Computed values

r2SCAN meta-GGA predicts that LaTiCaW amorphous alloy (atomic ratio La:Ti:Ca:W = 44:26:24:6) (remark: a learned potential made the glass; the alloy has partly unmixed) has a density of 4.87 g/cm³.
r2SCAN meta-GGA predicts that SrAl$_{12}$O$_{19}$ [P6$_{3}$mc] has a highest phonon frequency of 914 cm-1, a highest longitudinal phonon frequency at gamma of 914 cm-1, a mean phonon frequency of 483 cm-1, a Debye temperature of the mean phonon frequency of 927 K, a widest phonon gap of 18 cm-1 and a zero point energy of 89.8 meV/atom.
DFT (PBEsol) gives Pt$_{4}$SiP [R-3m] a formation energy of -0.5 eV per atom.
r2SCAN shifted to the HSE06 gap gives Li3Mg2SbS6 [C2/m] a refractive index at 589 nm (at 31° from c) of 2.61, a refractive index at 589 nm (at 12° from a) of 2.71 and a refractive index at 589 nm (along b) of 2.73.